Simulation summary

Task: estimate the AMSET (on r2SCAN's bands) result for CuYBaTe₃ (Cmcm, orthorhombic).
Answer: electron mobility in the photodiode 27.0 cm²/(V s) and μ_p in the photodiode 36.4 cm²/(V s)

Task: estimate the AMSET (on HSE06's bands) result for zinc-blende GaP.
Answer: electron mobility in the photodiode 401.5 cm²/(V s) and μ_p in the photodiode 264.2 cm²/(V s)